Formula	Space group	Functional	Result
Ni9VHf2	P4/mmm, No. 123	r²SCAN	ΔE_hull 58 meV atom⁻¹; cohesion energy 5.29 eV per atom; D(E_F) 0.32 per eV per atom; γ_bare 9.1 mJ/(mol K²); mass density 10.72 g/cm^3; formation energy with SOC -0.355 eV per atom
Pd3Pt4Cu	C2/m	r²SCAN	ΔE_hull 15 meV atom⁻¹; cohesion energy 4.94 eV per atom; D(E_F) 1.33 per eV per atom; γ_bare 25.04 mJ/(mol K²); mass density 16.42 g/cm^3; formation energy with SOC -0.072 eV per atom
Sc4Ni2Ru	R-3m	r²SCAN	ΔE_hull 46 meV atom⁻¹; cohesion energy 4.97 eV per atom; D(E_F) 0.53 per eV per atom; γ_bare 8.75 mJ/(mol K²); mass density 5.33 g/cm^3
Mg5Zr3	P4/mmm	r²SCAN	ΔE_hull 19 meV atom⁻¹; cohesion energy 3.20 eV per atom; D(E_F) 0.48 per eV per atom; γ_bare 9.12 mJ/(mol K²); mass density 3.62 g/cm^3
Al3Cr4Zr2C3	C2/c, No. 15	r²SCAN	ΔE_hull 14 meV atom⁻¹; cohesion energy 5.36 eV per atom; D(E_F) 0.43 per eV per atom; γ_bare 12.1 mJ/(mol K²); mass density 5.51 g/cm^3
Nb5Ni4As4	I4/m	r²SCAN	ΔE_hull 0.0 meV atom⁻¹; cohesion energy 5.38 eV per atom; D(E_F) 0.48 per eV per atom; γ_bare 14.6 mJ/(mol K²); mass density 8.81 g/cm^3
AuCs3Po	P6_3/m, No. 176	r2SCAN+rVV10	ΔE_hull 24 meV atom⁻¹; cohesion energy 2.50 eV per atom; D(E_F) 0.21 per eV per atom; γ_bare 2.45 mJ/(mol K²); mass density 5.60 g/cm^3; formation energy with SOC -0.743 eV per atom
In2Au4Sr3	C2/m, No. 12	r²SCAN	ΔE_hull 22 meV atom⁻¹; cohesion energy 3.39 eV per atom; D(E_F) 0.58 per eV per atom; γ_bare 12.24 mJ/(mol K²); mass density 8.88 g/cm^3; formation energy with SOC -0.746 eV per atom
Ag2Pd6Ni	Fmmm, No. 69	r²SCAN	ΔE_hull 50 meV atom⁻¹; cohesion energy 3.88 eV per atom; D(E_F) 0.60 per eV per atom; γ_bare 12.78 mJ/(mol K²); mass density 11.19 g/cm^3
PtCrTi2	Fm-3m, No. 225	r²SCAN	ΔE_hull 92 meV atom⁻¹; cohesion energy 5.15 eV per atom; D(E_F) 0.22 per eV per atom; γ_bare 2.08 mJ/(mol K²); mass density 9.83 g/cm^3; formation energy with SOC -0.522 eV per atom
Zr5C4N	Immm, No. 71	r²SCAN	ΔE_hull 0.0 meV atom⁻¹; cohesion energy 7.60 eV per atom; D(E_F) 0.16 per eV per atom; γ_bare 3.8 mJ/(mol K²); mass density 6.68 g/cm^3
La3Sb2S	Immm	r2SCAN+rVV10	ΔE_hull 37 meV atom⁻¹; cohesion energy 5.36 eV per atom; D(E_F) 0.34 per eV per atom; γ_bare 4.86 mJ/(mol K²); mass density 6.06 g/cm^3; formation energy with SOC -1.801 eV per atom